1. C₁₀H₁₀BiN₁₁ [#36]: r²SCAN+rVV10 effective mass of electrons along the crystallographic c axis 4.7 mₑ, electron mass parallel to the b-axis 8.1 mₑ, a-axis electron effective mass 48 mₑ
2. Zn₂(BO₃)Br [#167]: DFT-r2SCAN me* (∥ ab) 0.50 mₑ, effective mass of electrons along the crystallographic c axis 0.40 mₑ
3. RbSc(SeO₃)(SeO₄) [#166]: DFT-r2SCAN me* (∥ ab) 1.4 mₑ
4. BaPbAl₄O₈ [#44]: DFT-r2SCAN effective mass of electrons along the crystallographic c axis 0.98 mₑ, electron mass parallel to the b-axis 1.5 mₑ, a-axis electron effective mass 1.7 mₑ
5. Sc₂NpO₆ [#136]: DFT-r2SCAN me* (∥ ab) 18 mₑ, effective mass of electrons along the crystallographic c axis 16 mₑ
6. ordered MgSe₀.₅S₀.₅ [#115]: DFT-r2SCAN me* (∥ ab) 0.29 mₑ, effective mass of electrons along the crystallographic c axis 0.27 mₑ
7. C₁₀H₁₂Nd₂O₁₄ [#2]: r²SCAN+rVV10 electron effective mass along an axis tilted 5 degrees from [11̄1̄] 22 mₑ, electron effective mass along an axis tilted 22 degrees from [111] 37 mₑ
8. Cs₂AgCl₃ [#62]: r²SCAN+rVV10 electron mass parallel to the b-axis 0.38 mₑ, effective mass of electrons along the crystallographic c axis 0.52 mₑ, a-axis electron effective mass 0.56 mₑ
9. robinsonite (Pb₄Sb₆S₁₃): r²SCAN+rVV10 electron mass parallel to the b-axis 0.20 mₑ, electron effective mass at 7° from the a axis 0.78 mₑ, me* at 7° from the ab-plane normal 1.6 mₑ
10. As2Se2Cl [P-1]: r²SCAN+rVV10 electron effective mass at 19° from the a axis 0.55 mₑ, electron effective mass along an axis tilted 17 degrees from [11̄0] 0.82 mₑ, me* at 4° from the ab-plane normal 1.6 mₑ
11. Na₃Y₃NpSe₈ [#166]: r²SCAN+rVV10 me* (∥ ab) 2.9 mₑ
12. C8H15NO6 [P1]: r²SCAN+rVV10 a-axis electron effective mass 4.2 mₑ